First-principles data

formula, symmetry, system, theory, result
Pt4Tm3, R-3, -, r2SCAN meta-GGA, elastic constant C15 -3.9 GPa
MnMoAs, P-43m, -0.75% uniaxial strain along [110], DFT (PBEsol), average volume per atom 15.0 A^3/atom
SnCa2Ge, Amm2, -, r2SCAN meta-GGA, L* (CIELAB colour) 73; a* -4; CIE b* 1; metric chroma C*ab 4
HgBaS2, Pmc21, -, HSE06+D3, calculated smallest direct gap 2.06 eV
YPdAg, Cmcm, -, r2SCAN meta-GGA, elastic constant C11 135 GPa; elastic constant C12 84.8 GPa; elastic constant C13 94.0 GPa; elastic constant C22 125 GPa; elastic constant C23 68.6 GPa; elastic constant C33 122 GPa
BaSrGa2Al2, P4mm, -, HSE06 hybrid DFT, calculated bandgap energy 0.00 eV
ReTi2Cu6Cs3Te4Se8, P1, -, r2SCAN meta-GGA, bulk modulus K 18 GPa
Ba3(PO4)2, R-3m, at 300 K, r2SCAN meta-GGA, a-axis lattice thermal conductivity 1.8 W/m·K; lattice thermal conductivity along [010] 1.8 W/m·K; lattice thermal conductivity along the c axis 2.2 W/m·K
CrNaGe2Cl8, P-1, -, r2SCAN+U+rVV10, in-plane effective mass of holes 3.2 m0; DOS effective mass m*_DOS (holes) 3.8 m0; NV (300 K) 1.9e+20 per cm³; splitting between the top valence band and the next same-spin band 0.09 eV; energy separation between the spin-up and spin-down valence-band maxima 0.01 eV
CdSbP, P41212, "temperature: 600, bands: hse06, carriers: electrons, doping: 19", perturbation theory (r2SCAN), ε∞ used in AMSET 11.3
MgTiRhTl, F-43m, -, LAK, E_form -0.07 eV atom⁻¹
BaP2O6, P21/c, -, r2SCAN meta-GGA, EFG Vzz (Ba) -8.74 ×10²¹ V/m²; electric field gradient asymmetry η at the barium nucleus 0.89; absolute value of eQV_zz/h at the barium nucleus 49.9 MHz; frequency of the uppermost Ba NQR line 28.0 MHz